Calculated properties

intermetallic Ca2YPd3 [Cmmm]
functional: r²SCAN
energy of formation: -0.76 eV per atom

intermetallic La2AlSn2 [Immm]
functional: r²SCAN
energy of formation: -0.71 eV per atom

Ta7Rh6 [R-3m]
functional: GGA-PBEsol
energy of formation: -0.43 eV per atom

cesium samarium terbium selenide (Cs4SmTb3Se8) [R-3m]
functional: r2SCAN+rVV10
energy of formation: -2.04 eV per atom